DFT results

formula & space group & case & functional & remark & result \\
\hline
strontium selenite (SrSeO$_3$) & P2$_1$/m & $\mathrm{N_{O}}$, site 2e at 0.83 0.25 0.89 & r2SCAN with HSE06 band edges & - & no. of unpaired electrons for defect charge +1 0.00; no. of unpaired electrons for defect charge 0 1; no. of unpaired electrons for defect charge -1 0.00 \\
C$_{19}$H$_{13}$BrO$_3$S & P$\bar{1}$ & $\mathrm{V_{H}}$, site 2i at 0.44 0.95 0.29 & r2SCAN+rVV10 with HSE06 band edges & further charges may be stable & no. of unpaired electrons for defect charge 0 1; no. of unpaired electrons for defect charge -1 0.00 \\
AgCuCdSiSe$_4$ & I$\bar{4}$ & $\mathrm{Cr_{Cu}}$ & r2SCAN with HSE06 band edges & further charges may be stable & no. of unpaired electrons for defect charge +1 4; no. of unpaired electrons for defect charge 0 5 \\
silver indium tungsten oxide (AgInW$_2$O$_8$) & P2/c & $\mathrm{F_{O}}$, site 4g at 0.37 0.4 0.45 & r2SCAN with HSE06 band edges & further charges may be stable & no. of unpaired electrons for defect charge +1 0.00; no. of unpaired electrons for defect charge 0 1 \\
HgRh$_2$Se$_4$ & Fd$\bar{3}$m & $\mathrm{Hg_{i}}$ & r2SCAN with HSE06 band edges & - & no. of unpaired electrons for defect charge +2 0.00; no. of unpaired electrons for defect charge +1 1; no. of unpaired electrons for defect charge 0 0.00 \\
Zn2SnO4 & P4122 & Zn vacancy, site 4a at 0 0.22 0 & r2SCAN with HSE06 band edges & - & no. of unpaired electrons for defect charge +2 2; no. of unpaired electrons for defect charge +1 1; no. of unpaired electrons for defect charge 0 0.00; no. of unpaired electrons for defect charge -1 1; no. of unpaired electrons for defect charge -2 0.00 \\
majindeite (Mg$_2$Mo$_3$O$_8$) & - & $\mathrm{Mg_{i}}$ & r2SCAN with HSE06 band edges & further charges may be stable & no. of unpaired electrons for defect charge +2 0.00; no. of unpaired electrons for defect charge +1 1 \\
cinnabar-type mercuric selenide & - & $\mathrm{V_{Hg}}$ & r2SCAN+rVV10 with HSE06 band edges & - & no. of unpaired electrons for defect charge +2 0.00; no. of unpaired electrons for defect charge 0 0.00; no. of unpaired electrons for defect charge -1 1; no. of unpaired electrons for defect charge -2 0.00 \\
indium tellurate (In$_2$TeO$_6$) & P321 & $\mathrm{Mg_{In}}$, site 3f at 0.71 0 0.5 & r2SCAN with HSE06 band edges & further charges may be stable & no. of unpaired electrons for defect charge 0 1; no. of unpaired electrons for defect charge -1 0.00 \\
Ba(PF$_6$)F & P$\bar{1}$ & $\mathrm{K_{Ba}}$ & r2SCAN with HSE06 band edges & further charges may be stable & no. of unpaired electrons for defect charge 0 1; no. of unpaired electrons for defect charge -1 0.00 \\
molybdic oxide-II & P2$_1$/m & $\mathrm{Sb_{Mo}}$ & r2SCAN+rVV10 with HSE06 band edges & - & no. of unpaired electrons for defect charge +3 0.00; no. of unpaired electrons for defect charge +2 1; no. of unpaired electrons for defect charge +1 0.00; no. of unpaired electrons for defect charge 0 1; no. of unpaired electrons for defect charge -1 0.00 \\
RbLiHfS$_{3}$ & Cmcm, No. 63 & Li-on-Rb antisite & r2SCAN with HSE06 band edges & - & no. of unpaired electrons for defect charge +1 1; no. of unpaired electrons for defect charge 0 0.00 \\
Ag2W2O7 & P-1 & Sr on Ag's site, site 2i at 0.22 0.83 0.54 & r2SCAN with HSE06 band edges & further charges may be stable & no. of unpaired electrons for defect charge +1 0.00; no. of unpaired electrons for defect charge 0 1 \\
Rb2CuTaSe4 & Fddd & Ti on Ta's site & r2SCAN+rVV10 with HSE06 band edges & further charges may be stable & no. of unpaired electrons for defect charge 0 1; no. of unpaired electrons for defect charge -1 0.00 \\
Li$_6$Nb$_2$O$_7$ & P$\bar{1}$ & $\mathrm{V_{Li}}$, site 2i at 0.26 0.12 0.15 & r2SCAN with HSE06 band edges & further charges may be stable; By its imaginary polar vibration the perfect crystal would distort at 0 K, and these numbers are for the undistorted form & no. of unpaired electrons for defect charge +3 0.00; no. of unpaired electrons for defect charge +2 1; no. of unpaired electrons for defect charge +1 0.00; no. of unpaired electrons for defect charge -1 0.00 \\
magnesium germanium nitride (MgGeN$_2$) & I$\bar{4}$2d & $\mathrm{V_{Ge}}$ & r2SCAN with HSE06 band edges & - & no. of unpaired electrons for defect charge -2 0.00; no. of unpaired electrons for defect charge -3 1; no. of unpaired electrons for defect charge -4 0.00 \\